Calculated properties

- Zr2AuB2 in Cmmm: r2SCAN volume-specific absorption cross-section σ_abs/V of a small sphere in H₂O (400–700 nm) 16 μm²/μm³, volume-specific absorption cross-section σ_abs/V of a small sphere in H₂O (700–1350 nm) 7.7 μm²/μm³
- MnRuP in P-62m: r2SCAN volume-specific absorption cross-section σ_abs/V of a small sphere in H₂O (400–700 nm) 9.1 μm²/μm³, volume-specific absorption cross-section σ_abs/V of a small sphere in H₂O (700–1350 nm) 4.3 μm²/μm³
- YMgGa3 in #63: r2SCAN volume-specific absorption cross-section σ_abs/V of a small sphere in H₂O (400–700 nm) 12 μm²/μm³, volume-specific absorption cross-section σ_abs/V of a small sphere in H₂O (700–1350 nm) 7.0 μm²/μm³
- Ta2PtSe2S4 in #12: r2SCAN+rVV10 volume-specific absorption cross-section σ_abs/V of a small sphere in H₂O (400–700 nm) 6.8 μm²/μm³, volume-specific absorption cross-section σ_abs/V of a small sphere in H₂O (700–1350 nm) 5.5 μm²/μm³
- PdAu6In2 in #12: r2SCAN volume-specific absorption cross-section σ_abs/V of a small sphere in H₂O (400–700 nm) 24 μm²/μm³, volume-specific absorption cross-section σ_abs/V of a small sphere in H₂O (700–1350 nm) 2.7 μm²/μm³
- CaThB8 in #65: r2SCAN volume-specific absorption cross-section σ_abs/V of a small sphere in H₂O (400–700 nm) 17 μm²/μm³, volume-specific absorption cross-section σ_abs/V of a small sphere in H₂O (700–1350 nm) 11 μm²/μm³
- Hf2Nb2Au in #139: r2SCAN volume-specific absorption cross-section σ_abs/V of a small sphere in H₂O (400–700 nm) 14 μm²/μm³, volume-specific absorption cross-section σ_abs/V of a small sphere in H₂O (700–1350 nm) 4.9 μm²/μm³
- RhIr2 in Immm: r2SCAN volume-specific absorption cross-section σ_abs/V of a small sphere in H₂O (400–700 nm) 6.5 μm²/μm³, volume-specific absorption cross-section σ_abs/V of a small sphere in H₂O (700–1350 nm) 1.7 μm²/μm³
- Ca4ZnGa3 in #25: r2SCAN volume-specific absorption cross-section σ_abs/V of a small sphere in H₂O (400–700 nm) 29 μm²/μm³, volume-specific absorption cross-section σ_abs/V of a small sphere in H₂O (700–1350 nm) 5.0 μm²/μm³
- YGaSi in Imma: r2SCAN volume-specific absorption cross-section σ_abs/V of a small sphere in H₂O (400–700 nm) 14 μm²/μm³, volume-specific absorption cross-section σ_abs/V of a small sphere in H₂O (700–1350 nm) 4.5 μm²/μm³
- Ca3Zn9Ga2 in #71: r2SCAN volume-specific absorption cross-section σ_abs/V of a small sphere in H₂O (400–700 nm) 14 μm²/μm³, volume-specific absorption cross-section σ_abs/V of a small sphere in H₂O (700–1350 nm) 3.5 μm²/μm³
- La3Cu2Zn9 in #71: r2SCAN volume-specific absorption cross-section σ_abs/V of a small sphere in H₂O (400–700 nm) 18 μm²/μm³, volume-specific absorption cross-section σ_abs/V of a small sphere in H₂O (700–1350 nm) 4.2 μm²/μm³
- ScZrRhIr in #216: r2SCAN volume-specific absorption cross-section σ_abs/V of a small sphere in H₂O (400–700 nm) 18 μm²/μm³, volume-specific absorption cross-section σ_abs/V of a small sphere in H₂O (700–1350 nm) 6.5 μm²/μm³
- NbVMo2 in Pmma: r2SCAN volume-specific absorption cross-section σ_abs/V of a small sphere in H₂O (400–700 nm) 11 μm²/μm³, volume-specific absorption cross-section σ_abs/V of a small sphere in H₂O (700–1350 nm) 3.7 μm²/μm³
- VPd6Pt2 in #69: r2SCAN volume-specific absorption cross-section σ_abs/V of a small sphere in H₂O (400–700 nm) 9.8 μm²/μm³, volume-specific absorption cross-section σ_abs/V of a small sphere in H₂O (700–1350 nm) 2.1 μm²/μm³
- NbVCu2Si4 in #99: r2SCAN volume-specific absorption cross-section σ_abs/V of a small sphere in H₂O (400–700 nm) 9.3 μm²/μm³, volume-specific absorption cross-section σ_abs/V of a small sphere in H₂O (700–1350 nm) 2.9 μm²/μm³